crystal, symmetry, functional, remark, result
YScB4, "P6/mmm, No. 191", r2SCAN meta-GGA, -, total magnetic moment 0.00 μB/formula unit
NaGdMo2O8, "I-4, No. 82", r2SCAN meta-GGA, -, magnetic moment 7.00 μB/formula unit
Ni7In4, "P63/mmc, No. 194", r2SCAN meta-GGA, -, magnetic moment per formula unit 0.00 μB
Ta2NbVS8, "Pmm2, No. 25", HSE06+D3(BJ), another spin order may be lower, total spin moment per formula unit 1.91 μB